Calculated properties

r²SCAN+U predicts that the sodium zinc manganese oxide Na2ZnMn2O6 (space group C2/m, #12) has a magnetisation of 0.58 T.
DFT (r2SCAN) gives Zn4P6N12Se (space group I-43m, #217) a mean on site force constant (Zn) of 150 N/m, a mean on site force constant (P) of 781 N/m, a mean on site force constant (N) of 458 N/m and a mean on site force constant (Se) of 142 N/m.
DFT (r2SCAN) gives the manganese palladium silicide MnPdSi (space group Pnma, #62) a density of 7.42 g/cm³.
r²SCAN+rVV10 predicts that C14H4N2O8Pb2 (space group C2/c, #15) has a bulk over shear modulus of 3.18, a longitudinal sound speed of 3.20 km/s, a transverse sound speed of 1.51 km/s, a mean sound speed of 1.70 km/s, a Debye temperature of 222 K and a minimum lattice thermal conductivity of 0.67 W/(m K).
DFT (r2SCAN) predicts that intermetallic SrAg2InGa (space group Imm2, #44) has a field gradient Vzz (Sr) of -2.37 ×10²¹ V/m², a field gradient's asymmetry (Sr) of 0.41, a quadrupole coupling size (Sr) of 17.5 MHz, a highest NQR line (Sr) of 2.87 MHz, a field gradient Vzz (In) of 4.34 ×10²¹ V/m² and a field gradient's asymmetry (In) of 0.72.
DFT (r2SCAN) gives Sr8MgCu2 (space group C2/m) a mean Bader basin volume (Sr) of 32.3 Å³, a mean Bader basin volume (Mg) of 79.5 Å³ and a mean Bader basin volume (Cu) of 58.2 Å³.
r²SCAN with HSE06 band edges gives the point defect O(i) in fergusonite LaNbO4 (remark: further charges may be stable) a zero phonon line (electron capture at charge 0) of 2.83 eV and a relaxation energy (electron capture at charge 0) of 2.53 eV.
r²SCAN+rVV10 predicts that the cesium promethium samarium telluride Cs3Pm2SmTe6 (space group C2/m, #12) (remark: 4f levels left out) has an energy above hull of 0.0 meV/atom, a density of 5.49 g/cm³ and a formation energy with spin-orbit coupling of -1.670 eV/atom.
r²SCAN+rVV10 predicts that C10H12CuN8O (space group P-1, #2) has an energy of formation of 0.02 eV per atom.
DFT (r2SCAN) predicts that Ba and La on each other's sites in BaLa2O4 (space group Pnma) (charge: 0) has an energy to exchange two nearby atoms of 1.07 eV.
r²SCAN+U predicts that AcNiOsO6 (space group P312) has an energy of formation of -1.95 eV per atom.
hybrid DFT (HSE06) predicts that C10H19NO (space group P21, #4) has a theoretical least direct gap of 6.42 eV and a theoretical band gap with spin-orbit coupling of 6.42 eV.
DFT (r2SCAN) gives amorphous Mg0.6Hf0.4O1.4 on 4H-SiC (remark: a learned potential made the glass) an insulator density of 6.130 g/cm³ and an insulator's optical permittivity of 3.437.
DFT (r2SCAN) predicts that intermetallic MgInGa6 (space group Pmm2, #25) has a quadrupole coupling size (In) of 99.9 MHz and a highest NQR line (In) of 16.6 MHz.
DFT (r2SCAN) gives Rb2Sn(IO3)6 (space group R-3) a vibrational free energy (50 K) of 60 meV/atom, a vibrational free energy (100 K) of 57 meV/atom, a vibrational free energy (200 K) of 43 meV/atom, a vibrational free energy (298 K) of 21 meV/atom, a vibrational free energy (600 K) of -85 meV/atom and a vibrational free energy (1000 K) of -280 meV/atom.
DFT (r2SCAN) predicts that Mg2HfRh5B2 (space group P4/mbm) has a volume of 13.6 Å³ per atom.
r²SCAN+rVV10 gives CaNi (space group R-3m) a plasma frequency of 3.61 eV, a rms Fermi velocity of 4.11 ×10⁵ m/s, a resistivity times mean free path of 19.6 ×10⁻¹⁶ Ω m², a lowest plasma frequency of 3.52 eV, a highest plasma frequency of 3.65 eV and a resistivity times mean free path along best axis of 17.1 ×10⁻¹⁶ Ω m².
hybrid DFT (HSE06) gives the barium strontium hafnium sulfide BaSrHfS4 (space group Cmmm, #65) a longest distance from S to its first shell of neighbours of 2.568 Å.
DD-RSH-CAM predicts that the point defect V(O) in Ba3Sc(CO3)F7 (space group Cmcm, #63) (Wyckoff position 8g (0.1, 0.59, 0.25)) (remark: further charges may be stable) has a transition level above valence band (+2/+1) of 4.63 eV, a transition level below conduction band (+2/+1) of 5.82 eV, a transition level above valence band (+1/0) of 5.20 eV, a transition level below conduction band (+1/0) of 5.25 eV, a transition level above valence band (0/-1) of 8.73 eV and a transition level below conduction band (0/-1) of 1.71 eV.
DFT (r2SCAN) gives the yttrium copper telluride Y5Cu2Te (space group I4/mcm, #140) a unscreened plasma energy of free electrons of 1.54 eV, a least unscreened plasma energy over polarisations of 1.23 eV, a lowest plasmon of 13.56 eV, a plasmonic quality −ε1/ε2 at 633 nm of 0.12, a sunlight absorbed by an opaque piece of 46 % and a daylight through a 10 nm film of 35 %.
DFT (r2SCAN) predicts that Sr4Zn (space group I4/m) has a cohesive energy of 1.78 eV/atom and a density of 3.09 g/cm³.
DFT (r2SCAN) gives intermetallic Y4Ag2GaAl (space group R-3m, #166) an absorption of a small sphere in water (400 to 700 nm) of 18 μm²/μm³ and an absorption of a small sphere in water (700 to 1350 nm) of 6.0 μm²/μm³.
DFT (r2SCAN) predicts that Sr13Ir2 (space group P-1) has an energy of formation of -0.14 eV per atom.
r²SCAN+U gives Sr2NiTeO6 (space group Fm-3m, #225) a density of 6.12 g/cm³. When Sr2NiTeO6 (monoclinic distorted perovskite, C2/m) is measured, the density is 6.15 g/cm³ (X-ray density, X-ray diffraction).